Calculated properties

With PBE+SOC, we obtain for GaAl$_2$Sb$_3$ [P3m1] a volume of the unit cell of 180.6 Å³ and a number of atoms in the cell of 6. With r2SCAN+rVV10, we obtain for ZrMoSnS$_6$ [P3m1] a volume of the unit cell of 190.2 Å³ and a number of atoms in the cell of 9.